First-principles data

MgBe2P2O8 in #15 was studied in PBE0, where its cell volume (52 atoms) equals 574.6 Å³ and its volume per atom equals 11.05 Å³.